Simulation summary

[PBEsol] Fe₆BSi₂ (space group P6̄2m): total moment μ_tot = 11.97 μB per formula unit
[PBEsol+SOC] PtCo (space group Pmma): net magnetic moment = 2.27 μB per formula unit
[r2SCAN] AgVMoO5(TeO3) (space group P21/c): net magnetic moment = 0.00 μB per formula unit
[r2SCAN+rVV10] Ta₃AgBa₂O₁₀ (space group C2/m): magnetic moment = 0.00 μB per formula unit
[GAM] CdMn₈Ta₃ (space group P3m1) (remark: another spin order may be lower): magnetic moment = 7.28 μB per formula unit
[PBE] InVO₃ (space group R3c): magnetic moment = 1.99 μB/formula unit
[r2SCAN+rVV10] NpPb₂KCl₈ (space group P2/m): total moment μ_tot = 4.00 μB per formula unit
[PBEsol] MnO (manganese(II) oxide) (space group P4₂/mmc) (remark: not the ground state): total moment μ_tot = 3.22 μB per formula unit
[r2SCAN] KCuCdS2 (space group I-4m2): magnetic moment = 0.00 μB per formula unit
[r2SCAN] Cu₈V (space group I4/mmm) (remark: not the ground state): magnetic moment per formula unit = 2.79 μB
[r2SCAN+rVV10] Ru₃W (space group P6̄m2): magnetic moment = 0.00 μB/formula unit
[PBE] CrW₂N₃ (space group P6̄m2) (remark: not the ground state): total moment μ_tot = 1.96 μB per formula unit
[PBE] SnNiMn₅Ge (space group Amm2) (remark: another spin order may be lower): magnetic moment = 8.87 μB/formula unit
[r2SCAN] MgGa2 (space group P6/mmm): total spin moment = 0.00 μB per formula unit
[r2SCAN+rVV10] Mg₁₈GeSe₆S₁₃ (space group P1): magnetic moment per formula unit = 0.00 μB
[r2SCANh] Zn16PbSn7Si8P32 (space group I-4): magnetic moment = 0.00 μB per formula unit
[r2SCAN] IrGaSr₂O₆ (space group C2/m) (remark: the magnetic order is undecided): total magnetic moment = 2.0 μB per formula unit
[r2SCAN+rVV10] TlK₂SbTe₄ (space group I4̄2m): total magnetic moment per formula unit = 0.00 μB
[r2SCAN] Be₆Cu₇ (space group P4/m): total magnetic moment = 0.00 μB per formula unit
[r2SCAN] GaIn₂TlTe₄ (space group I222): total magnetic moment = 0.00 μB/formula unit
[r2SCAN] VCa₆SO₇ (space group F4̄3m) (remark: another spin order may be lower): net magnetic moment = 1.00 μB/formula unit
[r2SCAN] zircon-type cerium vanadate: magnetic moment = 1.00 μB/formula unit
[r2SCANh] U₂Sr₂Rb₂O₉ (space group P3̄m1): magnetic moment per formula unit = 0.00 μB
[PBEsol] Co7Pd3 (space group P3m1) (remark: another spin order may be lower): net magnetic moment = 13.20 μB per formula unit